First-principles data

Q: What does PET-OMat-S (machine-learned potential) give for stannite Cu₂HgGeS₄ (I4̄2m)?
A: The volume of the conventional unit cell is 326.6 Å³ and the number of formula units Z is 2.

Q: What does PET-OMat-S (machine-learned potential) give for monoclinic Ru₂Ni₂Ge₃Si (Pm)?
A: The volume of the conventional unit cell is 112.9 Å³ and the number of atoms in the cell is 8.

Q: What does rev-vdW-DF2 give for cubic Sc₆Ga₂O (Fm3̄m)?
A: The volume of the conventional unit cell (36 atoms) is 659.5 Å³.

Task: estimate the MACE-MPA-0 (machine-learned potential) result for calcite-type GaBO₃.
Answer: volume of the conventional unit cell (hexagonal axes, Z = 6) 269.0 Å³

Task: estimate the r²SCAN result for triclinic CsPtH₂F₈ (P1̄).
Answer: volume of the conventional unit cell (12 atoms) 197.8 Å³

Q: What does PBE+D3(BJ) give for trigonal Ti₄S₄Te₃Se (P3m1)?
A: The volume of the conventional unit cell is 254.8 Å³, the number of formula units Z is 1 and the volume per atom is 21.23 Å³.

Q: What does PBE+U give for monoclinic CoCr₂As₂O₁₀ (P2₁/c)?
A: The volume of the conventional unit cell (30 atoms) is 372.9 Å³ and the volume per atom is 12.43 Å³.

Task: estimate the GGA-PBE result for YCo4Ni2Ga6 (Immm).
Answer: volume of the conventional unit cell (Z = 2) 356.5 Å³